When P-3m1 Nd2O2S(0001)/Fm-3m CeO2(111) is calculated with r2SCAN+rVV10, the ideal work of separation is 2.08 J/m², the minimum interfacial distance is 2.37 Å and the interfacial dipole shift is -0.541 eV.